Fe3Co4Ni5 (space group P4/mmm, #123) | EAM (force field) | volume of the conventional unit cell (Z = 1): 134.0 Å³ | volume per atom: 11.17 Å³
H2MgHgO2F2 (space group Pm) | DFT-LDA | volume of the conventional unit cell: 79.80 Å³ | number of atoms in the cell: 8 | volume per atom: 9.975 Å³
defect chalcopyrite HgGa2Se4 | r²SCAN+rVV10 | volume of the conventional unit cell (14 atoms): 357.1 Å³
Rh2MnAl (space group Fm-3m, #225) | r²SCAN | volume of the conventional unit cell: 217.4 Å³ | number of formula units Z: 4